First-principles data

Q: What does r²SCAN+rVV10 give for Pd4Se(100) on a ZnAl2Se4(100) substrate (remark: this method failed a lab check: work of separation)?
A: The interface separation energy is 1.58 J m⁻².

Q: What does r²SCAN+rVV10 give for fcc Co(110) on a Pb3O4(100) substrate (remark: this method failed a lab check: work of separation)?
A: The interface separation energy is 2.43 J m⁻².

Q: What does r²SCAN+rVV10 give for tetragonal YSi2(001) on an InPO4(010) substrate (remark: this method failed a lab check: work of separation)?
A: The interface separation energy is 1.57 J m⁻².

Q: What does r²SCAN+rVV10 give for R-3m RbTbSe2(10-11) on P-3m1 CaZn2As2(10-11), fit 2?
A: The interface separation energy is 0.573 J m⁻², the smallest cross-interface atomic separation is 2.82 angstrom and the interface dipole is -0.900 eV.

Q: What does r²SCAN+rVV10 give for R-3c IrF3(10-14) on Fm-3m SrTe(100), fit 2?
A: The interface separation energy is 2.13 J m⁻², the smallest cross-interface atomic separation is 2.22 angstrom and the interface dipole is 3.20 eV.

Q: What does r²SCAN+rVV10 give for Li3NbO4(110) on an InGaP2(100) [zincblende (110)] substrate?
A: The interface separation energy is 0.62 J m⁻², the smallest cross-interface atomic separation is 2.22 angstrom and the interface dipole is -0.88 eV.

Q: What does r²SCAN+rVV10 give for P42/mnm MgF2(100) on Pm-3m SrZrO3(100)?
A: The interface separation energy is 0.99 J m⁻², the smallest cross-interface atomic separation is 2.12 angstrom and the interface dipole is 1.92 eV.

Q: What does r²SCAN+rVV10 give for rhombohedral Ga2O3(01-12) on an YScO3(110) substrate?
A: The interface separation energy is 2.11 J m⁻², the smallest cross-interface atomic separation is 1.86 angstrom and the interface dipole is 1.34 eV.

Task: estimate the r²SCAN+rVV10 result for R-3m Sb(01-15) on R32 Ni3Se2(10-11).
Answer: interface separation energy 0.655 J m⁻², smallest cross-interface atomic separation 2.52 angstrom and Φ(Sb) − Φ(Ni3Se2) -0.460 eV

Q: What does r²SCAN+rVV10 give for FeSi(110) on a La2Hf2O7(110) substrate?
A: The interface separation energy is 1.08 J m⁻², the smallest cross-interface atomic separation is 1.70 angstrom and the interface dipole is 2.20 eV.

Task: estimate the r²SCAN+rVV10 result for bilayer TaRuS4 (remark: this method failed a lab check: work of separation).
Answer: separation work 0.374 J m⁻²

Q: What does r²SCAN+rVV10 give for CaS(100) on a RbErS2(10-11) substrate, lattice match 2?
A: The interface separation energy is 0.326 J m⁻², the smallest cross-interface atomic separation is 2.91 angstrom and the interface dipole is 1.37 eV.